compound; symmetry; theory; result
IrRu; #187; GGA-PBE; "unit-cell volume (Z = 1) 28.18 Å³; volume per atom 14.09 Å³"
Bi₅Sb₃; #8; r2SCAN+rVV10; "unit cell volume 541.9 Å³; number of formula units Z 2; volume per atom 33.87 Å³"
Pd₂PtSc₅; #140; r²SCAN; "unit cell volume 640.0 Å³; number of formula units Z 4"
C₂Mn₅; #15; MACE-MPA-0 (machine-learned potential); "conventional cell volume 252.3 Å³; number of formula units Z 4; volume per atom 9.009 Å³"
CuPt₃; #166; PET-MAD-S 1.6 (machine-learned potential); "cell volume V (hexagonal axes) 174.0 Å³; number of formula units Z 3"
AgAlAu₂; #123; HSE; "unit cell volume 67.07 Å³; number of formula units Z 1; volume per atom 16.77 Å³"
Na2MgZnSb2; P-4m2; GGA-PBEsol; "unit-cell volume 156.1 Å³; number of atoms in the cell 6"
Cs2Si2Se5; C2/c; r2SCAN+rVV10; "volume of the conventional unit cell 1186 Å³; number of atoms in the cell 36; volume per atom 32.95 Å³"